DFT results

GGA-PBE gives Al₂PAs (R3m) a cell volume V (hexagonal axes) of 265.9 Å³ and a number of formula units Z of 3. r²SCAN+rVV10 gives Sr₂BaTe₃ (P3̄m1) a conventional cell volume of 234.1 Å³ and a number of atoms in the cell of 6. r²SCAN predicts that NaNbO3 (Pmc21) has a unit-cell volume of 237.8 Å³, a number of atoms in the cell of 20 and a volume per atom of 11.89 Å³. HSE predicts that Ag4Sn2Se3STe2 (P1) has a conventional cell volume of 352.6 Å³ and a number of formula units Z of 1. GGA-PBEsol predicts that CdS (P3m1) has a cell volume V of 496.3 Å³ and a number of atoms in the cell of 20. DFT-LDA predicts that face-centered tetragonal In has a volume of the conventional unit cell (2 atoms) of 49.72 Å³. r²SCAN gives SrTiN2 (P4/nmm) a unit-cell volume (8 atoms) of 116.7 Å³. r²SCAN gives GaIn₂N₃ (I4/mmm) a conventional cell volume of 140.6 Å³, a number of formula units Z of 2 and a volume per atom of 11.72 Å³. EAM (force field) gives NiCoFe (Imm2) a conventional cell volume (Z = 2) of 67.20 Å³. r²SCAN gives Hf₂FeLiO₆ (Amm2) (remark: not the ground state) a unit-cell volume (Z = 2) of 272.3 Å³ and a volume per atom of 13.61 Å³. GGA-PBEsol gives WZrN₂ (P6̄) a volume of the unit cell (12 atoms) of 138.6 Å³. GGA-PBE gives Ca2CrNbO6 (P21/c) a cell volume V of 233.2 Å³ and a number of formula units Z of 2. GGA-PBEsol gives Zr₃Mg (Pmm2) a volume of the unit cell (Z = 1) of 88.12 Å³ and a volume per atom of 22.03 Å³. r²SCAN gives Rh₂ThB₂C (I4/mmm) a cell volume V of 152.6 Å³ and a number of formula units Z of 2. rSCAN predicts that NbRhIr2 (P4/mmm) has a conventional cell volume (Z = 1) of 58.93 Å³ and a volume per atom of 14.73 Å³. GGA-PBEsol gives ordered Mo₀.₅W₀.₅Au₂ (Amm2) a volume of the unit cell of 195.4 Å³, a number of atoms in the cell of 12 and a volume per atom of 16.28 Å³. HSE predicts that RbTmW2O8 (C2/c) has a volume of the unit cell of 632.6 Å³, a number of formula units Z of 4 and a volume per atom of 13.18 Å³. r²SCAN+SOC predicts that Pd₂ScSb (I4/mmm) has a cell volume V (Z = 2) of 141.6 Å³. r²SCAN gives In₂PtCoLa₆ (P1̄) a unit cell volume of 327.3 Å³ and a number of formula units Z of 1. B3LYP predicts that orthorhombic GeSe (remark: it relaxed far from the starting structure) has a unit-cell volume (Z = 4) of 242.6 Å³. GGA-PBEsol gives ThSi2-type BaGe₂ (I4₁/amd) a unit cell volume (12 atoms) of 325.8 Å³. HSE gives TlRbSb₂Te₄ (R3̄m) a unit cell volume (hexagonal axes, 24 atoms) of 855.6 Å³. r²SCAN+SOC gives BiWTi₂Zr₄ (Amm2) a cell volume V of 332.9 Å³ and a number of atoms in the cell of 16. r²SCAN predicts that SnHfS₄ (P2₁/m) has a unit cell volume of 255.4 Å³, a number of formula units Z of 2 and a volume per atom of 21.28 Å³. DFT-LDA gives CdI2-type MgI₂ (P3̄m1) a volume of the conventional unit cell (3 atoms) of 96.39 Å³. PET-OMAD-S (machine-learned potential) gives thortveitite-type Y₂Si₂O₇ a unit cell volume (22 atoms) of 285.0 Å³. rev-vdW-DF2 predicts that In3GaSe3S (R3m) has a cell volume (hexagonal axes) of 667.0 Å³ and a number of formula units Z of 3. r²SCAN+D3(BJ) predicts that Al₂ZnSe₄ (R3̄m) has a unit cell volume (hexagonal axes, 21 atoms) of 487.6 Å³. GGA-PBE predicts that MoTiLi₂O₆ (P4/mmm) has a unit cell volume of 114.8 Å³ and a number of formula units Z of 1. r²SCAN predicts that PtMnAs (Pmmn) has a conventional cell volume of 100.3 Å³ and a number of formula units Z of 2. r²SCANh predicts that PbBi7PdGa15O36 (P1) has a volume of the unit cell of 774.6 Å³ and a number of formula units Z of 1. HSE predicts that In₂CdSiAsP₃ (Cm) has a volume of the unit cell of 385.2 Å³ and a number of atoms in the cell of 16.